Ba₂BiS₅Sc (No. 36) by r2SCAN+rVV10 → volume per atom 26.5 A^3/atom
S₆Sn₅ (No. 166) by r2SCAN+rVV10 → ρ_calc 4.990 g/cm3, average nearest-neighbor distance ⟨d_NN⟩ 2.709 Å, a 3.954 Å, lattice constant c 57.94 Å, avg. 1NN shell distance (S site) 2.831 Å
TiMo(PO4)3 (R-3) by HSE06 hybrid DFT → calculated smallest valence-to-conduction band separation at the same k-point 1.63 eV
AuMo₅Ta₆ (No. 71) by r2SCAN meta-GGA → unscreened intraband plasma energy 3.74 eV, smallest principal Drude plasma energy ħω_p 3.51 eV, first (lowest) plasmon energy 15.71 eV, plasmonic quality factor −ε_1/ε_2 at 633 nm 0.02, opaque-surface solar absorptance α_sol 37 %, visible light transmission (VLT) through a 10 nm film 15 %
HfMg₂O₄ (No. 227), neutral missing Hf atom (VHf), pure-element reservoirs, 28-atom supercell by rMS-RPBEl → defect formation enthalpy ΔH_f 13.47 eV
CdCl₂Cu₂O₈Te₃ (No. 13) by r2SCAN+rVV10 → Te–O nearest-neighbor distance 1.88 Å, Cu–O nearest-neighbor distance 1.90 Å, Cd–O nearest-neighbor distance 2.31 Å, Cd–Cl nearest-neighbor distance 2.56 Å
MgTi2O2(PO4)2 (P21/c), Ti on Mg's site by r2SCAN with HSE06 band edges (remark: further charges may be stable) → number of unpaired electrons per defect of charge +2 0.00, number of unpaired electrons per defect of charge +1 1
monoclinic barium bismuth oxide (No. 12) by r2SCAN meta-GGA → electron DOS effective mass 0.32 mₑ, electron effective density of states (Nc) at 300 K 4.5e+18 per cm³, splitting between the lowest and second-lowest conduction bands 4.22 eV, effective hole mass 0.66 mₑ, density-of-states mass m_d* for holes 2.8 mₑ, N_v at 300 K 1.2e+20 per cm³
Ge₃N₅Y (No. 198) by r2SCAN meta-GGA → volume per atom 12.4 A^3/atom
In4As3P (Pmm2) by r2SCAN+rVV10 → average on-site force constant of In 134 N/m, average on-site force constant of As 156 N/m, average on-site force constant of P 157 N/m
MoTc₂Ti (No. 225) by r2SCAN meta-GGA → enthalpy of formation -0.40 eV per atom
ordered Hg₀.₂Cd₀.₈Se (No. 160), n-type carriers by r2SCAN+SOC (remark: The undoped crystal's own electrons and holes change the coefficient by 10 μV/K or more up to 10¹⁸ per cm³ at 900 K, and the second set's often at heavier doping and lower temperature too. Those values hang on the gap, and on giving electrons and holes the same relaxation time. r2SCAN usually makes a gap too narrow. HSE06 gives these bands a gap of 0.86 eV) → maximum PF/τ at 300 K 0.92 ×10¹⁰ W/(m K² s), maximum PF/τ at 600 K 2.6 ×10¹⁰ W/(m K² s), maximum PF/τ at 900 K 4.7 ×10¹⁰ W/(m K² s)
Pd₂Y₃ (No. 148) by r2SCAN meta-GGA → stiffness coefficient c11 89.7 GPa, stiffness coefficient c12 65.1 GPa, stiffness coefficient c13 57.9 GPa, stiffness coefficient c33 96.8 GPa, stiffness coefficient c44 10.7 GPa, stiffness coefficient c14 -8.9 GPa
Se₆SnSr₅ (No. 12) by r2SCAN and r2SCAN+rVV10 → electronic contribution to the dielectric constant 5.71, ionic dielectric constant ε_ion 13.6, refractive index 2.39, refractive index anisotropy (Δn) 0.004, reflectivity below the band gap 0.168, electronic polarizability 52.5 Å³ per formula unit
ordered Mg₀.₂Zn₀.₈S₀.₆Te₀.₄ (No. 44), uniaxial strain ∥ [100]: -1% by GGA-PBEsol (remark: doubtful) → ε_s 9.9
As₄BeSi₂Zn (No. 82) by r2SCAN+SOC → intrinsic a-axis thermopower at 900 K -64 μV/K, intrinsic Seebeck coefficient along the c axis at 900 K -76 μV/K
Al₃Mn₂ (No. 213) by r2SCAN meta-GGA → largest atomic magnetic moment 2.67 Bohr magnetons, μ_0M 0.00 T, absolute spin polarisation at the Fermi level 0.00 %, E(lowest non-FM order) − E(FM) -131 meV per magnetic atom
CoGeMg₂ (No. 194) by r2SCAN meta-GGA → ρ × λ (worst axis) 461 ×10⁻¹⁶ Ω m²
B₂Ba₂ClGdO₆ (No. 11), calculated at 300 K by r2SCAN meta-GGA → frequency ω at which the normalized cumulative κ_L of 100 nm grains reaches 50% 46 cm-1, frequency ω at which the normalized cumulative κ_L of 100 nm grains reaches 90% 252 cm-1
Al₄Ca₂PdZn₃ (No. 115) by r2SCAN meta-GGA → real part of the dielectric constant at a wavelength of 633 nm -5.9, dielectric loss factor ε″ at 633 nm wavelength 18
Bi2Te2O5(TeO3)2 (P21/c) by r2SCANh → net magnetization 0.00 μB/atom
C₁₂H₂₄MgO₂ (No. 2) by r2SCAN+rVV10 → hull distance 224 meV atom⁻¹, cohesion energy 4.20 eV per atom, ρ_calc 1.23 g/cm3
(001) ordered Mg₀.₅Hg₀.₂₅Zn₀.₂₅Sb surface (No. 4) by r2SCAN meta-GGA → VBM depth below vacuum 4.55 eV
Ca2BiH (P4/nmm), at 300 K by r2SCAN meta-GGA → third-order force as a percentage of the second-order force for classical thermal displacements 19, percentage of the inverse lifetime of heat-carrying phonons due to four-phonon collisions 7, Wigner coherence term as a percentage of total κ_L 4